Computed values

C6H3KN2O4 in Cc / r2SCAN+rVV10 and r2SCAN / Froehlich coupling parameter of the electron polaron: 7.61 / average LO phonon energy: 59 meV
C$_{10}$H$_{20}$CaN$_{2}$O$_{8}$S$_{2}$ in No. 2 / r2SCAN+rVV10 and r2SCAN / Froehlich coupling parameter of the electron polaron: 7.23 / hole Fröhlich coupling constant: 9.81 / average LO phonon energy: 41 meV
strontium lanthanum oxide Sr$_{2}$La$_{2}$O$_{5}$ in No. 64 / DFT-r2SCAN / Froehlich coupling parameter of the electron polaron: 3.84 / electron polaron binding energy: 233 meV / electron polaron mass: 4.1 m_e / average LO phonon energy: 57 meV
La$_{2}$Si$_{3}$O$_{9}$ in No. 176 / DFT-r2SCAN / Froehlich coupling parameter of the electron polaron: 5.05 / electron polaron binding energy: 329 meV / electron polaron mass: 9.0 m_e / hole Fröhlich coupling constant: 6.85 / average LO phonon energy: 60 meV
ZnBeS2 in I-42d / DFT-r2SCAN / Froehlich coupling parameter of the electron polaron: 0.706 / electron polaron binding energy: 38 meV / electron polaron mass: 0.45 m_e / hole Fröhlich coupling constant: 1.03 / polaronic binding energy of a hole: 56 meV / average LO phonon energy: 53 meV
C$_{5}$H$_{10}$ErNO$_{8}$ in No. 4 / r2SCAN+rVV10 and r2SCAN / Froehlich coupling parameter of the electron polaron: 9.72 / hole Fröhlich coupling constant: 12.4 / average LO phonon energy: 47 meV
InAgSiS$_{4}$ in No. 82 / DFT-r2SCAN / Froehlich coupling parameter of the electron polaron: 0.875 / electron polaron binding energy: 25 meV / electron polaron mass: 0.33 m_e / hole Fröhlich coupling constant: 1.71 / polaronic binding energy of a hole: 48 meV
barium indium fluoride Ba$_{2}$InF$_{7}$ in No. 14 / DFT-r2SCAN / Froehlich coupling parameter of the electron polaron: 4.34 / electron polaron binding energy: 188 meV / electron polaron mass: 1.8 m_e / average LO phonon energy: 41 meV
Ba2GeSb4S10 in P42/mbc / r2SCAN+rVV10 and r2SCAN / Froehlich coupling parameter of the electron polaron: 1.47 / electron polaron binding energy: 38 meV / electron polaron mass: 0.55 m_e / hole Fröhlich coupling constant: 2.12 / polaronic binding energy of a hole: 56 meV / polaron-renormalized hole effective mass: 1.4 m_e
MgZn3S4 in I-42m / DFT-r2SCAN / Froehlich coupling parameter of the electron polaron: 0.625 / electron polaron binding energy: 28 meV / electron polaron mass: 0.25 m_e / hole Fröhlich coupling constant: 1.27 / polaronic binding energy of a hole: 58 meV / polaron-renormalized hole effective mass: 1.3 m_e
KAlB$_{4}$H$_{16}$ in No. 70 / DFT-r2SCAN / Froehlich coupling parameter of the electron polaron: 5.99 / average LO phonon energy: 27 meV
TiO(IO3)2 in Cmc21 / r2SCAN+rVV10 and r2SCAN / Froehlich coupling parameter of the electron polaron: 2.53 / electron polaron binding energy: 187 meV / electron polaron mass: 2.1 m_e / average LO phonon energy: 71 meV
ordered Sc$_{0.125}$Ga$_{0.875}$N in No. 8 / DFT-r2SCAN / Froehlich coupling parameter of the electron polaron: 0.466 / electron polaron binding energy: 42 meV / electron polaron mass: 0.23 m_e / hole Fröhlich coupling constant: 1.34 / polaronic binding energy of a hole: 122 meV / polaron-renormalized hole effective mass: 2.4 m_e
Mg2In2S5 in P-3m1 / r2SCAN+rVV10 and r2SCAN / Froehlich coupling parameter of the electron polaron: 0.986 / electron polaron binding energy: 33 meV / electron polaron mass: 0.27 m_e / average LO phonon energy: 33 meV
LaMg3Bi3 in R-3 / r2SCAN+rVV10 and r2SCAN / Froehlich coupling parameter of the electron polaron: 0.652 / electron polaron binding energy: 13 meV / hole Fröhlich coupling constant: 0.572 / polaronic binding energy of a hole: 11 meV / polaron-renormalized hole effective mass: 0.44 m_e / average LO phonon energy: 20 meV
bismuth indium oxide BiInO$_{3}$ in No. 62 / DFT-r2SCAN / Froehlich coupling parameter of the electron polaron: 2.18 / electron polaron binding energy: 113 meV / electron polaron mass: 1.0 m_e / hole Fröhlich coupling constant: 4.77 / polaronic binding energy of a hole: 256 meV / polaron-renormalized hole effective mass: 12 m_e
sodium bismuth oxide Na$_{3}$BiO$_{4}$ in No. 13 / DFT-r2SCAN / Froehlich coupling parameter of the electron polaron: 1.99 / electron polaron binding energy: 103 meV / electron polaron mass: 0.61 m_e / average LO phonon energy: 51 meV
Sr$_{2}$OSe in No. 129 / r2SCAN+rVV10 and r2SCAN / Froehlich coupling parameter of the electron polaron: 2.35 / electron polaron binding energy: 78 meV / electron polaron mass: 0.72 m_e / hole Fröhlich coupling constant: 4.70 / polaronic binding energy of a hole: 161 meV / average LO phonon energy: 32 meV
Al$_{4}$CON$_{2}$ in No. 121 / DFT-r2SCAN / Froehlich coupling parameter of the electron polaron: 0.811 / electron polaron binding energy: 82 meV / electron polaron mass: 0.48 m_e / hole Fröhlich coupling constant: 1.38 / polaronic binding energy of a hole: 141 meV / polaron-renormalized hole effective mass: 1.4 m_e
hexagonal LaO$_{3}$H$_{3}$ / DFT-r2SCAN / Froehlich coupling parameter of the electron polaron: 3.32 / electron polaron binding energy: 192 meV / electron polaron mass: 1.3 m_e / hole Fröhlich coupling constant: 4.77 / polaronic binding energy of a hole: 279 meV / average LO phonon energy: 55 meV
LaSb$_{3}$O$_{9}$ in No. 63 / DFT-r2SCAN / Froehlich coupling parameter of the electron polaron: 1.90 / electron polaron binding energy: 108 meV / electron polaron mass: 0.53 m_e / average LO phonon energy: 55 meV
KInTe$_{2}$O$_{6}$ in No. 62 / DFT-r2SCAN / Froehlich coupling parameter of the electron polaron: 4.16 / electron polaron binding energy: 193 meV / electron polaron mass: 5.1 m_e / hole Fröhlich coupling constant: 4.85 / polaronic binding energy of a hole: 225 meV / average LO phonon energy: 44 meV
YKP$_{4}$O$_{12}$ in No. 4 / DFT-r2SCAN / Froehlich coupling parameter of the electron polaron: 2.90 / electron polaron binding energy: 180 meV / electron polaron mass: 1.0 m_e / hole Fröhlich coupling constant: 8.65 / average LO phonon energy: 59 meV
barium strontium platinum oxide BaSrPtO$_{3}$ in No. 12 / DFT-r2SCAN / Froehlich coupling parameter of the electron polaron: 2.26 / electron polaron binding energy: 95 meV / hole Fröhlich coupling constant: 3.51 / polaronic binding energy of a hole: 155 meV / average LO phonon energy: 41 meV